DFT results

formula & space group & theory & root-mean-square Fermi velocity [×10⁶ m/s] & electron–phonon coupling-weighted log-average phonon energy ħω_log [meV] & Allen–Dynes root-mean-square phonon frequency ω2 [meV] & product λ⟨ω²⟩ of electron-phonon coupling strength and mean-square phonon energy [meV²] & phonon energy at 50% of the integrated e-ph coupling strength λ [meV] & maximum phonon energy [meV] \\
\hline
orthorhombic NiPrGe3 & Cmmm & r2SCAN & 0.66 & 13 & 15 & 99 & 12 & 36 \\
tetragonal In8IrLa2 & P4/mmm & r2SCAN & 0.73 & 9.8 & 12 & 51 & 9.8 & 22 \\
hexagonal Hf (hafnium) & P6/mmm & PBEsol+SOC & 0.40 & 11 & 12 & 65 & 11 & 20 \\
orthorhombic Al5Au2Sr & Immm & PBEsol+SOC & 0.73 & 16 & 21 & 160 & 16 & 50 \\